tetragonal Sm₁₀Au₃As₈O₁₀ [I4/m] by r²SCAN (remark: metallic, and in good metals electrons carry most of the heat) → ratio of bulk to shear moduli (K/G) 2.49, longitudinal speed of sound 4.24 km s⁻¹, vt 2.17 km s⁻¹, mean acoustic wave velocity 2.43 km s⁻¹, Debye characteristic temperature 270 K, minimal lattice thermal conductivity (k_min) 0.66 W/(m K)
melilite-type Ba₂MgGe₂O₇, sulfur at the oxygen position (S_O) (next to 1 Ge), sublattice concentration 1/14 by r2SCAN+D3(BJ) (remark: doubtful: it includes the strain energy of another functional's geometry) → substitution energy 2.38 eV
non-crystalline Al₂MgO₄, chlorine at the oxygen position (Cl_O) by HSE (remark: this method missed its lab check; a learned potential made the glass; only 2 of 6 sites gave a value) → spread (1σ) across sites of the vertical defect level above Ev for charge 0 to +1 1.52 eV
trigonal Zr₁₀Sn₇ [P3̄1m] by r²SCAN → ΔHf -0.64 eV per atom
B-type dysprosium oxide, sulfur at the oxygen position (S_O), 2a site, fractional coordinates 0, 0, 0, growth limit where the defect forms most readily by r2SCAN with HSE06 band edges (remark: further charges may be stable) → formation energy (charge +3, Fermi level at VBM) -0.83 eV, formation energy (charge +2, Fermi level at VBM) -0.36 eV, formation energy (charge +1, Fermi level at VBM) 0.41 eV, formation energy (charge 0, Fermi level at VBM) 1.26 eV, formation energy (charge -2, Fermi level at VBM) 12.02 eV
rhombohedral Sc₄NiRh₂Au [R3̄m] by r²SCAN → interband part of Im ε(ω) at a photon energy of 3 eV 8.9, interband part of Im ε(ω) at a photon energy of 5 eV 12
Li4SrP2 [R-3m] by r²SCAN → ΔHf -0.96 eV per atom
tetragonal LuAg₁₆Ga₇B₈Se₃₂ [I4̄] by HSE → computed Eg (with SOC) 1.88 eV, ρ 5.80 g/cm3, energy relative to competing phases 39 meV per atom
RbTl2UBr8 [P2/m] by r2SCAN+rVV10 → volume 37.4 Å3/atom
monoclinic CsCaTiF₆ [C2/m] by r2SCAN+U → mean-field critical temperature 20 K, Curie-Weiss temperature θCW 20 K, magnon bandwidth W 21 meV, magnon stiffness 1.8 meV Å², exchange stiffness A 0.00 pJ/m
trigonal La₂Pd₃PtSn₂ [P3m1] by r²SCAN → R(450 nm) 38 %, R(550 nm) 33 %, R(633 nm) 38 %, R(650 nm) 41 %
rhombohedral Zr₆BI₁₂ [R3̄] by r2SCAN+rVV10 → modulus of hydrostatic compression 20.6 GPa
monoclinic CuScAs₂O₇ [C2] by r2SCAN + spin-orbit coupling (remark: The undoped crystal's own electrons and holes change the coefficient by 10 μV/K or more up to 10¹⁹ per cm³ at 600 K and up to 10²⁰ at 900 K, and the second set's often at heavier doping and lower temperature too. Those values, of which some even have their sign reversed, hang on the gap, and on giving electrons and holes the same relaxation time. r2SCAN usually makes a gap too narrow. HSE06 gives these bands a gap of 2.11 eV; The holes are so heavy that they may hop rather than move in bands, which the calculation assumes) → undoped Seebeck coefficient α at 600 K (scattering rate ∝ DOS) -433 uV/K, undoped Seebeck coefficient α at 900 K (scattering rate ∝ DOS) -286 uV/K
trigonal strontium metatantalate [P3̄1m] by HSE → computed band-gap energy 6.06 eV [lab value: SrTa2O6 (phase not stated): band gap = 4.4 eV (powder)]
monoclinic SnBS₃ [P2₁/c] by r2SCAN and r2SCAN+rVV10 → ion-clamped dielectric constant 7.18, ionic contribution to the dielectric constant 11.5, n 2.68, linear birefringence 0.470, reflectance R (hν < Eg) 0.208, electronic polarisability 16.8 Å³ per formula unit
tetragonal CaCu₉Al₄ [I4/mcm] by r²SCAN → volume 14.1 Å3/atom
Ba2ZnBiAs [P21/m] by r2SCAN+rVV10 → mean net atomic charge of Ba from Bader analysis 1.32 e, mean net atomic charge of Zn from Bader analysis 0.09 e, mean net atomic charge of Bi from Bader analysis -1.23 e, mean net atomic charge of As from Bader analysis -1.51 e
NbAu4 [C2/m] by PBEsol+DMFT → maximum long-time d-shell magnetic moment in the paramagnetic phase 0.483 μ_B, largest instantaneous d-shell magnetic moment 1.838 μ_B, quasiparticle mass enhancement factor m*/mb 1.252
P63/mmc Ti(0001) on F-43m GaSb(110) by r2SCAN+rVV10 → shortest interatomic distance across the interface 2.49 Å, interface dipole potential step ΔV 0.484 eV
orthorhombic Ca₂ZnP₂ [Cmc2₁] by HSE06 + spin-orbit coupling → thermoelectric power of the undoped crystal at 900 K -315 uV/K
monoclinic sodium hexafluoroscandate, selenium at the fluorine position (Se_F) (site 1 of 3), sublattice concentration 1/24 by GGA-PBEsol → M_tot per cell 1 μ_B, maximum local spin moment 0.605 μ_B
rhombohedral CoPdF₆ [R3̄], T/K = 600 by r2SCAN+U → cubic force at classical thermal amplitudes (% of harmonic) 25, four-phonon percentage of the total scattering rate of heat-carrying phonons 14, percentage of κ_lat carried by phonon coherences 9
tetragonal NiCo₂F₆ [P4₂/mnm] by r2SCAN+U and HSE06 → highest polar LO phonon frequency 540 cm⁻¹
monoclinic Ba₅SiO₄Cl₆ [C2/c] by r2SCAN + spin-orbit coupling → spin splitting of the valence band 0.00 meV, linear-in-k valence-band spin-splitting parameter 0.00 eV Å, energy separation of the spin-split conduction bands 0.00 meV, conduction-band spin-splitting constant α 0.00 eV Å